formula & theory & work of separation [J/m²] & shortest distance across [Å] & interface dipole [eV] \\
\hline
InGaAs$_{2}$(100) [zincblende (110)] covered by BaZrO$_{3}$(110) & r2SCAN+rVV10 & 1.24 & 1.93 & -1.47 \\
tetragonal HfO$_{2}$(001) covered by Ba$_{2}$CaWO$_{6}$(001) & r2SCAN+rVV10 & 1.49 & 2.08 & -1.79 \\